Calculated properties

Crystal & Space group & Theory & Formation enthalpy [eV/atom] & expt. \\
\hline
Na3Sm2TmS6 & C2/m & DFT-r2SCAN & -2.12 & - \\
Sn2Ge5Se7 & R-3m & DFT (LDA) & -0.34 & - \\
RuRb5O4F2 & Amm2 & DFT-r2SCAN & -1.87 & - \\
RhSi & P21/c & vdW-DF2 & -0.46 & RhSi (P213): formation enthalpy -122.17 kJ/mol \\